NdCuSi (P63/mmc)
functional: r2SCAN
resistivity temperature coefficient α at room temperature: 0.37 % per K
specific electrical resistance at 77 K: 7.0 micro-ohm cm
lowest 8 nm nanowire resistivity among the three axes at room temperature: 56 micro-ohm cm
current-weighted average electron MFP ⟨ℓ⟩ at room temperature: 7.5 nm
Drude lifetime τD at room temperature: 12 fs
electronic thermal conductivity LσT at room temperature (Wiedemann–Franz): 16 W/m·K

tetragonal HfNiCuSi2 (I-4m2)
functional: r2SCAN
resistivity temperature coefficient α at room temperature: 0.38 % per K
specific electrical resistance at 77 K: 1.6 micro-ohm cm
lowest 8 nm nanowire resistivity among the three axes at room temperature: 29 micro-ohm cm
current-weighted average electron MFP ⟨ℓ⟩ at room temperature: 15 nm
Drude lifetime τD at room temperature: 21 fs
electronic thermal conductivity LσT at room temperature (Wiedemann–Franz): 62 W/m·K

tetragonal Ta4NbW (P4/mmm)
functional: r2SCAN
resistivity temperature coefficient α at room temperature: 0.35 % per K
specific electrical resistance at 77 K: 2.8 micro-ohm cm
lowest 8 nm nanowire resistivity among the three axes at room temperature: 19 micro-ohm cm
current-weighted average electron MFP ⟨ℓ⟩ at room temperature: 4.1 nm
Drude lifetime τD at room temperature: 5.9 fs
electronic thermal conductivity LσT at room temperature (Wiedemann–Franz): 46 W/m·K

delafossite PdRhO2
functional: r2SCAN
resistivity temperature coefficient α at room temperature: 0.36 % per K
specific electrical resistance at 77 K: 2.6 micro-ohm cm
lowest 8 nm nanowire resistivity among the three axes at room temperature: 16 micro-ohm cm
current-weighted average electron MFP ⟨ℓ⟩ at room temperature: 19 nm
Drude lifetime τD at room temperature: 32 fs
electronic thermal conductivity LσT at room temperature (Wiedemann–Franz): 54 W/m·K

orthorhombic TiW3 (Immm)
functional: PBEsol with spin–orbit coupling
resistivity temperature coefficient α at room temperature: 0.38 % per K
specific electrical resistance at 77 K: 1.4 micro-ohm cm
lowest 8 nm nanowire resistivity among the three axes at room temperature: 18 micro-ohm cm
current-weighted average electron MFP ⟨ℓ⟩ at room temperature: 9.4 nm
Drude lifetime τD at room temperature: 14 fs
electronic thermal conductivity LσT at room temperature (Wiedemann–Franz): 62 W/m·K

D022 TaNi3 (I4/mmm)
functional: PBEsol with spin–orbit coupling
resistivity temperature coefficient α at room temperature: 0.37 % per K
specific electrical resistance at 77 K: 1.2 micro-ohm cm
lowest 8 nm nanowire resistivity among the three axes at room temperature: 19 micro-ohm cm
current-weighted average electron MFP ⟨ℓ⟩ at room temperature: 14 nm
Drude lifetime τD at room temperature: 28 fs
electronic thermal conductivity LσT at room temperature (Wiedemann–Franz): 75 W/m·K

orthorhombic ScTe2 (Immm)
functional: r2SCAN
resistivity temperature coefficient α at room temperature: 0.35 % per K
specific electrical resistance at 77 K: 7.9 micro-ohm cm
lowest 8 nm nanowire resistivity among the three axes at room temperature: 19 micro-ohm cm
current-weighted average electron MFP ⟨ℓ⟩ at room temperature: 5.9 nm
Drude lifetime τD at room temperature: 7.4 fs
electronic thermal conductivity LσT at room temperature (Wiedemann–Franz): 18 W/m·K

rhombohedral Nb6Zn7 (R-3m)
functional: r2SCAN
resistivity temperature coefficient α at room temperature: 0.37 % per K
specific electrical resistance at 77 K: 6.7 micro-ohm cm
lowest 8 nm nanowire resistivity among the three axes at room temperature: 53 micro-ohm cm
current-weighted average electron MFP ⟨ℓ⟩ at room temperature: 7.3 nm
Drude lifetime τD at room temperature: 20 fs
electronic thermal conductivity LσT at room temperature (Wiedemann–Franz): 15 W/m·K